Computed values

crystal & symmetry & case & functional & remark & result & experiment \\
\hline
monoclinic Cr5NiTe8 & P2/m, No. 10 & (001)-plane biaxial strain: -1.5%, cell clamped out of plane & DFT-HSE06 & doubtful & theoretical VBM–CBM gap 0.00 eV & - \\
LaMg11Al & C2/m & - & DFT-r2SCAN & - & electron occupation of the 5d subshell per lanthanum atom 3.1; mean energy of the filled lanthanum 5d states measured from the Fermi level -1.32 eV; electron occupation of the 4f subshell per lanthanum atom 0.1; mean energy of the filled lanthanum 4f states measured from the Fermi level -0.94 eV; electron occupation of the 3p subshell per aluminum atom 3.6; mean energy of the filled aluminum 3p states measured from the Fermi level -2.51 eV & - \\
rhombohedral Bi2GeTe4 (0001)/tetragonal Bi2O2Se (103) interface & - & - & r2SCAN+rVV10 & - & work of separation (WoS) 0.37 J m-2; shortest interfacial contact distance 3.27 Å; interface dipole (ID) -0.01 eV & - \\
C3H4BN2Cl3 & P-1 & O on Cl's site, site 2i at 0.26 0.25 0.94 & r2SCAN+rVV10 with HSE06 band edges & - & zero-phonon energy for electron capture at a centre of charge 0 4.36 eV; relaxation energy for electron capture in charge state 0 1.98 eV; average phonon energy for electron capture in charge state 0 67 meV; classical ΔE_b for nonradiative electron capture at charge 0 0.72 eV; E_em (radiative e⁻ capture, initial charge 0) 2.38 eV; emission FWHM at 300 K for electron capture in charge state 0 0.92 eV & - \\
NiCrO(PO4) & C2/c & - & r2SCAN+U & - & closest P–O contact distance 1.53 Å; closest Cr–O contact distance 1.97 Å; closest Ni–O contact distance 2.05 Å & - \\
orthorhombic W4IrPt3 & Fmm2, No. 42 & - & PET-OMat-S (machine-learned potential) & - & lowest zone-centre optic mode frequency (negative when imaginary) 91.62 1/cm & - \\
monoclinic ZrO2 & P21/c & C on O's site next to N on O's site & DFT-HSE06 & C_O–N_O(+7) may not be converged; C_O(+6) may not be converged; a level of C_O–N_O may be missing & binding energy of the complex for (C_O–N_O)^{•••••••} formed from C_O^{••••••} + N_O^{•} (isolated defects minus complex) 0.41 eV & - \\
L21 MnCu2Al & - & - & DFT-HSE06 & - & theoretical VBM–CBM gap 0.00 eV & band gap = 0 eV (Heusler, metallic, no gap) \\
orthorhombic TiCoCuAl & Pmmm, No. 47 & - & DFT-PBEsol & - & mean atomic volume 12.7 Å3/atom & - \\
rhombohedral BaSrNiRh & R3m, No. 160 & - & r2SCAN+rVV10 & - & wavelength of the reflectance dip 600 nm; reflectivity at the bottom of the spectral dip 42 % & - \\
monoclinic K2AcSbSe4 & P2/m, No. 10 & using the K2AcSbTe4 cell parameters & DFT-r2SCAN & - & average nearest-neighbor distance 3.237 Å; average distance from the Se site to its 6 nearest neighbors 3.418 Å & - \\
orthorhombic Hf2ZrC3 & Pnma, No. 62 & - & DFT-r2SCAN & - & single-crystal elastic constant C11 486 GPa; single-crystal elastic constant C12 109 GPa; single-crystal elastic constant C13 126 GPa; single-crystal elastic constant C22 506 GPa; single-crystal elastic constant C23 109 GPa; single-crystal elastic constant C33 487 GPa & - \\